Calculated properties

When cubic Al1 O6 Ru1 Sr2 [Fm3̄m, no. 225] is calculated with r²SCAN, the Al NQCC (absolute value) is 0.403 MHz, the max. NQR freq. (Al) is 0.121 MHz, the principal component of the electric field gradient at the ruthenium site is -0.179 ×10²¹ V/m², the Ru-site field-gradient asymmetry parameter is 0.00, the Ru NQCC (absolute value) is 1.99 MHz and the max. NQR freq. (Ru) is 0.596 MHz.
We ran r²SCAN on monoclinic Ca3 N6 Np1 Pu2 [C2/m, no. 12] and found that its net magnetization is 0.71 T and its spin polarization at the Fermi level is 100 %.
We ran HSE06 + SOC on the MgZnO (Mg content 25%)–ZnO heterointerface grown on Cd₀.₁₈₇₅Zn₀.₈₁₂₅O(0001) and found that its conduction band offset of the second layer with respect to the first layer is -0.360 eV, its calculated band gap of the first layer is 3.04 eV and its calculated band gap of the second layer is 2.47 eV.
When hexagonal Si2 Sn1 Zr6 [P6̄2m, no. 189] is calculated with r²SCAN, the mass density is 6.34 g/cc, the energy relative to competing phases is 144 meV per atom, the E_coh is 5.80 eV per atom and the total DOS at the Fermi energy is 0.60 per eV per atom.
When cubic Na3 S3 Sb1 [P2₁3, no. 198] is calculated with r²SCAN, the principal component of the electric field gradient at the antimony site is -24.6 ×10²¹ V/m², the Sb-site field-gradient asymmetry parameter is 0.00, the Sb NQCC (absolute value) is 323 MHz, the max. NQR freq. (Sb) is 97.0 MHz, the principal component of the electric field gradient at the sulfur site is 12.9 ×10²¹ V/m² and the S-site field-gradient asymmetry parameter is 0.10.
We ran DFT-LDA on the Ta(Zr) defect (6-fold site) in monoclinic C4 Sc2 Zr3 [C2/m, no. 12] (sublattice concentration 1/9) and found that its average DOS within approximately ±0.4 eV of the Fermi level is 0.379 states/eV per atom.
When CoGe(BO3)2 [R-3] (at 300 K) is calculated with r2SCAN+U, the median phonon mean free path for heat conduction is 49 nm, the median phonon group velocity (heat-carrying modes) is 4.5 km s⁻¹ and the median lifetime of heat-carrying phonons is 11 ps.
We ran r²SCAN on tetragonal Fe2 Pt1 W1 [P4/mmm, no. 123] and found that its largest spin magnetic moment in an atom-centered sphere is 2.47 μB and its energy change from the most favourable altermagnetic order to the most favourable competing order is -63 meV per magnetic atom.
We ran r2SCAN+rVV10 on rhombohedral ordered Cs₀.₅Na₀.₅PbI₃ [R3, no. 146] and found that its Na NQCC (absolute value) is 0.158 MHz and its max. NQR freq. (Na) is 0.079 MHz.
When rhombohedral Ni15 Zn2 Zr2 [R3̄m, no. 166] is calculated with r²SCAN, the cell volume per atom is 12.0 A^3/atom.
When laitakarite (Bi₄Se₃) is calculated with r2SCAN+rVV10 (remark: metallic, and in good metals electrons carry most of the heat), the K/μ is 1.88, the speed of longitudinal sound waves is 2.81 km s⁻¹, the transverse sound velocity is 1.56 km s⁻¹, the Debye sound velocity vD is 1.74 km s⁻¹, the T_Debye is 166 K and the minimum lattice thermal conductivity is 0.34 W/m-K.
When C2/m NbTe2(20-1) on P63/mmc Zn(0001) is calculated with r2SCAN+rVV10, the work per unit area to separate the interface into two free surfaces is 0.60 J/m2, the shortest film–substrate distance is 2.78 Å and the interfacial contact potential is 0.76 eV.
When hexagonal Ga4 Lu3 Ni2 [P6̄, no. 174] is calculated with r²SCAN, the mass density is 9.78 g/cc, the energy relative to competing phases is 17 meV per atom, the E_coh is 4.42 eV per atom and the total DOS at the Fermi energy is 0.38 per eV per atom.
We ran PBEsol + SOC on rhombohedral Rh3 Te8 [R3̄, no. 148] and found that its ρa(300 K) is 53 uOhm cm and its c-axis resistivity at 300 K is 160 uOhm cm.
When Ti2MnPdSb2 [R3m] is calculated with r²SCAN, the intraband plasma frequency is 1.33 eV, the √⟨v_F²⟩ is 1.94 ×10⁵ m/s, the bulk resistivity × electron mean free path is 65.4 ×10⁻¹⁶ Ω m², the lowest Drude plasma frequency is 0.52 eV, the maximum Drude plasma frequency is 1.59 eV and the ρλ product along the best axis is 48.5 ×10⁻¹⁶ Ω m².
When cubic Fe2 Rh1 Ti1 [F4̄3m, no. 216] is calculated with r²SCAN, the intraband plasma frequency is 3.25 eV, the √⟨v_F²⟩ is 3.83 ×10⁵ m/s, the bulk resistivity × electron mean free path is 19.8 ×10⁻¹⁶ Ω m² and the degree of spin polarization of the current is 55 %.
We ran DFT-LDA on a (100) slab of Fe1 Pt2 Ti1 (approximately 8 Å in thickness, {110}-oriented with respect to the parent tetragonal axes) (remark: doubtful) and found that its vacuum work function is 4.59 eV.
We ran r²SCAN on orthorhombic C2 Cr2 Mn1 [Pnma, no. 62] and found that its cell volume per atom is 9.1 A^3/atom.
We ran r²SCAN on orthorhombic Ge3 Mn4 Pb1 Sr2 [Amm2, no. 38] (remark: doubtful: it relaxed to a cell whose proportions differ from the given one's by over 8%) and found that its lowest zone-centre optic mode frequency (negative when imaginary) is 59.19 cm^-1.
We ran r2SCAN + SOC on hole carriers in monoclinic Ba2 Ca1 O6 W1 [C2/m, no. 12] and found that its highest power factor normalised by the relaxation time at 300 K is 34 ×10¹⁰ W/(m K² s), its highest power factor normalised by the relaxation time at 600 K is 47 ×10¹⁰ W/(m K² s) and its highest power factor normalised by the relaxation time at 900 K is 51 ×10¹⁰ W/(m K² s).
We ran r2SCAN+SOC on trigonal Nb1 S2 Se2 Sn1 [P3̄m1, no. 164] and found that its average DOS within approximately ±0.4 eV of the Fermi level is 0.302 states/eV per atom.
We ran HSE06 + SOC on n-type conduction in Gd2S3-type Sc₂O₃ and found that its 300 K Seebeck coefficient when doped to 1e+18 carriers per cubic centimeter is -462 μV K⁻¹, its 300 K Seebeck coefficient when doped to 1e+19 carriers per cubic centimeter is -267 μV K⁻¹ and its 300 K Seebeck coefficient when doped to 1e+20 carriers per cubic centimeter is -102 μV K⁻¹.
When orthorhombic Ba1 N4 Ti1 Y2 [Cmcm, no. 63] is calculated with r²SCAN, the principal component of the electric field gradient at the titanium site is 5.02 ×10²¹ V/m², the Ti-site field-gradient asymmetry parameter is 0.39, the Ti NQCC (absolute value) is 30.0 MHz and the max. NQR freq. (Ti) is 6.32 MHz.
When tetragonal Cr1 Ga2 Ni1 Rh4 [P4/mmm, no. 123] is calculated with PBEsol+DMFT, the maximum PM-phase persistent d-shell moment is 2.909 μB and the max. d-shell μ_inst is 3.252 μB.
When monoclinic Cr1 K2 Sc1 Se4 [P2/m, no. 10] is calculated with r2SCAN+rVV10, the cell volume per atom is 24.4 A^3/atom.
When triclinic N8 Zr7 [P1̄, no. 2] is calculated with r²SCAN, the reflectance dip wavelength is 480 nm and the reflectance at the local minimum of the reflection spectrum is 14 %.
When rhombohedral Bi1 Gd3 O14 Rh4 [R3̄m, no. 166] is calculated with r²SCAN, the bismuth 6p occupation number per atom is 1.2, the bismuth 6p band centre (filled states only, Fermi level at zero) is -4.90 eV, the rhodium 4d occupation number per atom is 7.0, the rhodium 4d band centre (filled states only, Fermi level at zero) is -3.06 eV, the oxygen 2p occupation number per atom is 4.8 and the oxygen 2p band centre (filled states only, Fermi level at zero) is -3.82 eV.
When Pn3̄m SiC₂N₄ (110) grown on Pnma SrH₂ (001) is calculated with r2SCAN+rVV10, the work per unit area to separate the interface into two free surfaces is 0.47 J/m2, the shortest film–substrate distance is 1.49 Å and the interfacial dipole is 1.41 eV.
We ran r2SCAN+U on monoclinic O5 Pu1 Sr1 Zn1 [C2/c, no. 15] and found that its principal component of the electric field gradient at the strontium site is 12.3 ×10²¹ V/m², its Sr-site field-gradient asymmetry parameter is 0.24, its Sr NQCC (absolute value) is 91.0 MHz, its max. NQR freq. (Sr) is 15.1 MHz, its principal component of the electric field gradient at the zinc site is 4.94 ×10²¹ V/m² and its Zn-site field-gradient asymmetry parameter is 0.63.
We ran EAM (force field) on Ti2PtAgAl2 [P-6m2] (remark: without LO-TO splitting) and found that its ω_max(Γ) is 289 cm^-1.
We ran GGA-PBEsol on tetragonal Co1 Ge4 Mn3 Pr2 [P4̄m2, no. 115] (remark: 4f moments left out) and found that its highest magnetic moment on any atom is 2.28 μB, its net magnetization is 0.12 T, its abs((N_↑ − N_↓)/(N_↑ + N_↓)) at EF is 7 % and its energetic preference for ferromagnetism over the lowest-lying alternative ordering is -22 meV per magnetic atom.
When the Pr(Li) defect in tetragonal Li1 O2 Sc1 [I4₁/amd, no. 141] is calculated with HSE (remark: 4f levels left out), the trap level Et − Ev (+/2+) is 4.58 eV, the trap depth Ec − Et (+/2+) is 1.17 eV, the trap level Et − Ev (0/+) is 4.98 eV, the trap depth Ec − Et (0/+) is 0.77 eV, the trap level Et − Ev (−/0) is 5.36 eV and the trap depth Ec − Et (−/0) is 0.40 eV.